Computed values

r2SCAN run on MnPt5 in Cmmm, no. 65 finished: site-resolved magnetic moment (Mn) = 4.09 Bohr magnetons
r2SCAN run on CePu2O6 in P-3m1 finished: site-resolved magnetic moment (Ce) = 0.07 Bohr magnetons, site-resolved magnetic moment (Pu) = 3.64 Bohr magnetons
r2SCAN run on LiTlNbF6 in P-31c finished: site-resolved magnetic moment (Nb) = 0.49 Bohr magnetons
r2SCAN run on Mg2ZrIr in F-43m, no. 216 finished: site-resolved magnetic moment (Zr) = 0.08 Bohr magnetons, site-resolved magnetic moment (Ir) = 0.04 Bohr magnetons